| crystal | space group | method | result |
|---|---|---|---|
| CsPbBiCl<sub>6</sub> | P312, #149 | DFT (r2SCAN) | cell volume V 354.7 Å³; number of atoms in the cell 9; volume per atom 39.41 Å³ |
| Si<sub>6</sub>CGe<sub>5</sub> | C2, #5 | SevenNet-0 (machine-learned potential) | unit cell volume (Z = 2) 467.9 Å³ |
| Sn<sub>5</sub>O<sub>6</sub> | P2<sub>1</sub>/c, #14 | rev-vdW-DF2 | unit cell volume 394.2 Å³; number of formula units Z 2 |
| Ba<sub>2</sub>SnTiO<sub>6</sub> | Fm-3m, #225 | rigid-ion Morse (force field) | unit cell volume 536.0 Å³; number of formula units Z 4; volume per atom 13.40 Å³ |
| 2H-WSSe | - | MACE-MPA-0+D3(BJ) (machine-learned potential) | unit-cell volume 116.8 Å³; number of atoms in the cell 6 |
| Au<sub>4</sub>AgCuAl<sub>2</sub> | R-3m, #166 | EAM (force field) | unit cell volume (hexagonal axes, Z = 3) 398.2 Å³ |
| tetragonal europium vanadate | I4<sub>1</sub>/amd, #141 | DFT-LDA | unit-cell volume (24 atoms) 319.7 Å³ |
| (AsBr3)2(As4O4S2) | No. 5 | r2SCAN+D4 | cell volume (36 atoms) 1050 Å³ |